Compound  Space group  System  Theory  Result
Rb3KMg2Sn2  #6  -  DFT-r2SCAN  mean Bader charge on rubidium atoms 0.69 e; mean Bader charge on potassium atoms 0.74 e; mean Bader charge on magnesium atoms 1.05 e; mean Bader charge on tin atoms -2.46 e
TaRu3  #187  absolute temperature 600 K  DFT-r2SCAN  median heat-carrier speed in the most thermally conductive direction 1.8 km s⁻¹; median relaxation time of heat-carrying phonons along the highest-κ direction 3.1 ps